Within DFT-r2SCAN, AgNi (Pm-3m) is found to have a formation energy of 0.37 eV per atom. Within r2SCAN+rVV10 with HSE06 band edges, an interstitial Li atom in PtS2 (R-3m) is found to have a zero phonon line (hole capture at charge 0) of 1.36 eV, a relaxation energy (hole capture at charge 0) of 0.15 eV, a mean phonon energy (hole capture at charge 0) of 40 meV, a lower bound on the Huang Rhys factor (hole capture at charge 0) of 3.8, a classical barrier to nonradiative capture (hole capture at charge 0) of 2.41 eV and an emission peak if radiative (hole capture at charge 0) of 1.21 eV. ScPd2Ga on AlP(001) was studied in DFT-r2SCAN, where its interface energy equals 0.32 J/m². Within r2SCAN+U, TiGd3O6 (Cmc2_1) (remark: the magnetic order is undecided) is found to have a net magnetic moment of 0.00 μB per atom. Zn3Pt4Ti (Pmma) was studied in DFT-r2SCAN, where its resistivity times mean free path along worst axis equals 25.7 ×10⁻¹⁶ Ω m². Within DFT-r2SCAN, In2Zn3Sr3 (Cmcm) is found to have a colour CIELAB (L*) of 81, a colour CIELAB (a*) of -5, a colour CIELAB (b*) of 7 and a colour CIELAB (C*) of 8. Within r2SCAN+rVV10, C10H10F2N6O6 (P21/c) is found to have a theoretical least direct gap of 3.44 eV. Ca2ScC3 (Immm) was studied in HSE12, where its lowest optical phonon at the zone centre (negative if imaginary) equals 128.7 cm⁻¹. Pd2NdSi2 (I4/mmm) was studied in DFT-r2SCAN, where its permittivity at 633 nm (ε1) equals -4.2 and its permittivity at 633 nm (ε2) equals 9.2. Within DFT-r2SCAN, AuPtPdB (R3m) is found to have a width of hyperbolic range of 0.29 eV and a mean interband ε2 from 800 to 2500 nm of 23. ZnIn2SnO6 (R3) (+1.2% uniaxial strain along [0001]) was studied in DFT-PBEsol (remark: doubtful), where its static dielectric constant equals 14.6. Within DFT-r2SCAN, Pu3ScNa4S8 (R-3m) is found to have a nearest neighbours (Sc–S) of 2.65 Å, a nearest neighbours (Pu–S) of 2.78 Å and a nearest neighbours (Na–S) of 2.90 Å. Within r2SCAN+rVV10, Cs2BaZnBi2 (Pmc21) is found to have a states at the Fermi level per eV per atom of its element (Ba 5d) of 0.007, a states at the Fermi level per eV per atom of its element (Zn 3d) of 0.001, a states at the Fermi level per eV per atom of its element (Bi 6s) of 0.001 and a states at the Fermi level per eV per atom of its element (Bi 6p) of 0.051. The (010) surface of BiZrO4 (P-1) (ending in 2 O over Bi, from the bulk band edges) was studied in DFT-HSE06, where its surface electron affinity equals 4.02 eV. V9InS12 (R-3) was studied in DFT-r2SCAN, where its energy above hull equals 36 meV/atom, its cohesive energy equals 4.85 eV/atom and its density equals 4.08 g/cm³. K2PtC2 (P-3m1) was studied in DFT-r2SCAN, where its bulk modulus equals 43 GPa.